Within HSE06, GaAl₂BP₄ in R3m (in the GaAl₂BAs₄ lattice) is found to have a calculated minimum direct energy gap of 1.387 eV.
Y₄Cu₂AuZn in R-3m was studied in r2SCAN, where its V/N equals 21.9 Å³ per atom.